When orthorhombic lithium copper vanadate is calculated with r2SCAN meta-GGA, the energy above hull (E_hull) is 5 meV/atom, the E_coh per atom is 5.10 eV atom⁻¹ and the density is 4.34 g/cm³.
We ran r²SCAN+rVV10 on Ba4SrTe5 in R-3m and found that its energy above hull (E_hull) is 5 meV/atom, its E_coh per atom is 4.43 eV atom⁻¹, its density is 5.05 g/cm³ and its ΔEf with SOC is -2.088 eV atom⁻¹.
When Rb₄PdO₂ in No. 166 is calculated with HSE06 hybrid DFT, the calculated bandgap energy is 2.30 eV.
When Sn4SeS3 in Pm is calculated with r²SCAN + spin-orbit coupling (remark: The undoped crystal's own electrons and holes change the coefficient by 10 μV/K or more up to 10¹⁸ per cm³ at 900 K, and the second set's often at heavier doping and lower temperature too. Those values hang on the gap, and on giving electrons and holes the same relaxation time. r2SCAN usually makes a gap too narrow. HSE06 gives these bands a gap of 0.99 eV), the undoped electrical conductivity over relaxation time at 600 K is 0.0016 ×10¹⁸ per Ω m s and the undoped electrical conductivity over relaxation time at 900 K is 0.045 ×10¹⁸ per Ω m s.
We ran r²SCAN+U on Ba₃MgFe₂O₉ in No. 164 and found that its bulk-to-shear modulus ratio is 1.61, its compressional wave velocity is 6.03 km/s, its S-wave velocity VS is 3.52 km/s, its Debye velocity is 3.90 km/s, its θ_Debye is 500 K and its lower limit of lattice thermal conductivity is 1.3 W m-1 K-1.
When VRhPtZn in No. 99 is calculated with r2SCAN meta-GGA, the density of electronic states at εF is 0.39 per eV per atom.
We ran HSE03 on the (001) surface of TaIr2 in I41/amd (12.0 Å film) and found that its calculated bandgap energy is 0.00 eV.
When R-3 Mo3Te4(10-11) on Pnma Co2Si(100) is calculated with r²SCAN+rVV10, the ideal work of separation is 2.42 J/m², the shortest interatomic distance across the interface is 2.37 Å and the ΔΦ (Mo₃Te₄ relative to Co₂Si) is 1.00 eV.
When Ba₇HfTi₆O₂₁ in No. 146 is calculated with r2SCAN meta-GGA, the E_form is -3.44 eV atom⁻¹.
When Ni14IrSn in Amm2 is calculated with r2SCAN meta-GGA, the free-carrier plasma frequency is 3.86 eV, the Fermi-surface rms average of vF is 2.40 ×10⁵ m/s, the product of resistivity and mean free path is 10.7 ×10⁻¹⁶ Ω m², the minimum plasma frequency is 3.59 eV, the ωp,max is 4.29 eV and the ρ × λ (best axis) is 9.35 ×10⁻¹⁶ Ω m².
We ran r2SCAN meta-GGA on HfZrAuIn in No. 99 and found that its spectral reflectance R(λ) at 450 nm is 44 %, its spectral reflectance R(λ) at 550 nm is 44 %, its spectral reflectance R(λ) at 633 nm is 50 % and its spectral reflectance R(λ) at 650 nm is 53 %.
We ran DFT (PBE) on hcp Co in P63/mmc and found that its K0 is 215 GPa. In experiments on it, the bulk modulus is 191.4 GPa (300 K).
When Pt₂GeSn in No. 59 is calculated with DFT (PBEsol), the calculated bandgap energy is 0.00 eV.
When MnInF3 in P-1 is calculated with r²SCAN+U+rVV10, the elastic shear modulus is 11.3 GPa, the Young's modulus (Y) is 30.9 GPa, the ν is 0.36, the density is 4.69 g/cm³, the K is 30.4 GPa and the Ranganathan–Ostoja-Starzewski anisotropy index is 2.3.
When Tl₃La₂HoSe₆ in No. 12 is calculated with r²SCAN+rVV10 shifted to the HSE06 gap, the refractive index in the long-wavelength limit is 2.68, the electronic dielectric constant is 7.21, the refractive index n (λ = 589 nm) is 2.93, the long-wavelength Δn is 0.039, the birefringence value (Δn) at λ = 589 nm is 0.051 and the photon energy hν at the 1 per micron onset of direct absorption is 2.86 eV.
We ran r2SCAN meta-GGA on La₆NbNi in No. 51 and found that its volume is 32.5 A^3/atom.
When the (111) half-Heusler hafnium nickel tin surface (non-spin-polarized) is calculated with r2SCAN meta-GGA, the specific surface energy is 1.96 J/m².
We ran r2SCAN meta-GGA on Ta₃Co₅B₂ in No. 127 and found that its N(EF) with SOC is 0.27 per eV per atom and its cohesive energy including spin-orbit coupling is 6.18 eV atom⁻¹.
When CsPO₂N₂H₄ in No. 96 is calculated with r2SCAN meta-GGA, the splitting of the top two valence bands is 0.00 eV.
We ran HSE06 + spin-orbit coupling on hole-type charge carriers in titanium trisulfide in No. 11 and found that its maximum power factor per unit relaxation time (PF/τ) for Seebeck magnitudes ≥ 100 μV/K at room temperature is 7.5 ×10¹⁰ W/(m K² s) and its maximum power factor per unit relaxation time (PF/τ) for Seebeck magnitudes ≥ 100 μV/K at 600 K is 17 ×10¹⁰ W/(m K² s).
We ran r2SCAN meta-GGA on NaAg₂IrCl₆ in No. 148 and found that its electron effective mass in the ab plane is 3.3 m_e and its me*[001] is 2.2 m_e.
When Sr₂P in No. 64 is calculated with r²SCAN+rVV10 (remark: elastically unstable), the stiffness coefficient c44 is -1.5 GPa, the stiffness coefficient c55 is 4.1 GPa and the stiffness coefficient c66 is 17.3 GPa.
We ran r²SCAN+rVV10 shifted to the HSE06 gap on Rb₃SeF in No. 221 and found that its refractive index in the long-wavelength limit is 1.84, its electronic dielectric constant is 3.38, its refractive index n (λ = 589 nm) is 1.92, its Abbe no. is 12, its photon energy hν at the 1 per micron onset of direct absorption is 3.05 eV and its calculated absorption onset relative to the band gap is 0.02 eV.
When CaY₃ in No. 187 is calculated with r2SCAN meta-GGA, the Js is 0.020 T and the electron spin polarisation at εF is -20 %.
We ran HSE06 + spin-orbit coupling on hole-type charge carriers in BaSr₂O₃ in No. 71 and found that its Seebeck coefficient at room temperature and a carrier concentration of 1e+18 cm⁻³ is 721 uV/K, its Seebeck coefficient at room temperature and a carrier concentration of 1e+19 cm⁻³ is 522 uV/K, its Seebeck coefficient at room temperature and a carrier concentration of 1e+20 cm⁻³ is 324 uV/K and its Seebeck coefficient at room temperature and a carrier concentration of 1e+21 cm⁻³ is 127 uV/K.
When the (101) Ba₃Gd₂O₇ surface in No. 139 (terminated by a half-occupied layer of Ba, with O beneath) is calculated with r2SCAN meta-GGA, the WF is 3.63 eV.
We ran r²SCAN+rVV10 on MgAg₆Sn in No. 123 and found that its magnetic moment is 0.00 μB/atom.
We ran r2SCAN meta-GGA on Fe₂NbAl in No. 123 and found that its average Bader charge of Fe is -0.92 e, its average Bader charge of Nb is 0.74 e and its average Bader charge of Al is 1.10 e.
When C14 Laves phase TaCo₂ (temp. 600 K) is calculated with r2SCAN meta-GGA (remark: metallic, and in good metals electrons carry most of the heat; the lattice part leaves out scattering by electrons, so may be too high), the lattice contribution to the thermal conductivity is 3.9 W m-1 K-1, the phonon thermal conductivity of the isotopically pure crystal is 3.9 W m-1 K-1, the phonon thermal conductivity for a grain size of 100 nm is 3.1 W m-1 K-1, the phonon thermal diffusivity is 1.2 mm²/s, the CV per unit volume is 3.18 MJ/(m³ K) and the heat-capacity-weighted mean anharmonic linewidth relative to frequency (%) is 1.9.
When Li on Zn's site next to interstitial F in InGaZnO4 in P2/m (an ordered alloy) is calculated with HSE06 hybrid DFT (remark: Li_Zn–F_i can rearrange into a lower defect; F_i can rearrange into a lower defect), the binding energy Eb for (Li_Zn-Fᵢ)′ formed from Li_Zn′ + Fᵢ× (energy cost of separating the pair) is 0.29 eV and the binding energy Eb for (Li_Zn-Fᵢ)′′ formed from Li_Zn′ + Fᵢ′ (energy cost of separating the pair) is -0.30 eV.
When La2Pd4SnGe3 in P-4m2 is calculated with r2SCAN meta-GGA, the C_abs/V of a small sphere in water (400–700 nm) is 24 μm²/μm³ and the C_abs/V of a small sphere in water (700–1350 nm) is 6.6 μm²/μm³.
We ran r2SCAN meta-GGA on Zn interstitial migration in ordered zinc-blende SiGe (neutral) and found that its ΔEm for three-dimensional migration is 1.04 eV.